When ScIn₃Al₃N₇ (Cm) is calculated with DFT (PBEsol), the volume is 13 Å³ per atom.
When I4mm BST50(100) [perovskite (110)] on I-42d silver indium sulfide (110) is calculated with r²SCAN+rVV10, the work of separation is 0.86 J/m², the shortest distance across is 2.09 Å and the interface dipole is -1.63 eV.
We ran DFT (r2SCAN) on Ni2Pt6Al (C2/m) and found that its formation energy is -0.4 eV per atom.
We ran r²SCAN+D4 on SrCuGaSi2 (I-4m2) and found that its density of states within about 0.4 eV of the Fermi level is 0.182 states/eV per atom.
When Cs2CuMnI6 (I4/mmm) is calculated with r²SCAN+U+rVV10, the mean Bader basin volume (Cs) is 39.1 Å³, the mean Bader basin volume (Cu) is 14.0 Å³, the mean Bader basin volume (Mn) is 13.6 Å³ and the mean Bader basin volume (I) is 45.2 Å³.
When Cs5KAsI3 (P4/nmm) is calculated with DFT (r2SCAN), the density is 4.19 g/cm³, the energy above competing phases is 45 meV/atom and the cohesive energy is 2.29 eV/atom.
When SnSi₆C (Cm) is calculated with PET-OMat-S (machine-learned potential), the volume is 19 Å³ per atom.
When CoRuRh₆ (P4/mmm) is calculated with r²SCAN+SOC, the orbital moments (spins along c, Co) is 0.070 μB and the orbital moments (spins along a, Co) is 0.085 μB.
When BaGa₂Se₄ (Cccm) is calculated with DFT (r2SCAN), the rms displacement along one axis (Ga, 0 K) is 4.5 pm, the rms displacement along one axis (Ga, 300 K) is 11.2 pm, the rms displacement along one axis (Se, 0 K) is 4.5 pm, the rms displacement along one axis (Se, 300 K) is 11.4 pm, the rms displacement along one axis (Ba, 0 K) is 4.3 pm and the rms displacement along one axis (Ba, 300 K) is 12.2 pm.
We ran r²SCAN+rVV10 on Fm-3m titanium nitride (100) on Pm-3m ruthenium aluminide (100) and found that its work of separation is 5.40 J/m², its shortest distance across is 2.05 Å and its contact potential is -1.47 eV.
When CaScPd₂Ga₂ (P-3m1) is calculated with DFT (r2SCAN), the unscreened plasma energy of free electrons is 4.90 eV, the least unscreened plasma energy over polarisations is 3.90 eV, the lowest plasmon is 12.76 eV, the sunlight absorbed by an opaque piece is 39 %, the daylight through a 10 nm film is 33 % and the width of hyperbolic range is 0.25 eV.
When p-type conduction in PtAsP (P2₁3) is calculated with HSE06+SOC, the Seebeck coefficient at 300 K (doping 1e+18 per cm³) is 492 μV/K, the Seebeck coefficient at 300 K (doping 1e+19 per cm³) is 299 μV/K, the Seebeck coefficient at 300 K (doping 1e+20 per cm³) is 140 μV/K and the Seebeck coefficient at 300 K (doping 1e+21 per cm³) is 40 μV/K.
We ran DFT (r2SCAN) on SrRuIrB₂ (I-4m2) and found that its interband ε2 (3 eV) is 7.1 and its interband ε2 (5 eV) is 7.6.
We ran r²SCAN+rVV10 on RbSm₂CuSe₄ (Cmcm) and found that its mean phonon frequency (Rb) is 86 cm-1, its mean phonon frequency (Sm) is 105 cm-1, its mean phonon frequency (Cu) is 113 cm-1 and its mean phonon frequency (Se) is 139 cm-1.
When LiMg₂InS₄ (P2/m) is calculated with DFT (r2SCAN), the magnetic moment is 0.0 μB per atom.
We ran hybrid DFT (HSE06) on GeTa(PO4)3 (R3c) and found that its theoretical least direct gap is 5.61 eV, its theoretical band gap with spin-orbit coupling is 5.51 eV and its theoretical least direct gap with spin-orbit coupling is 5.51 eV.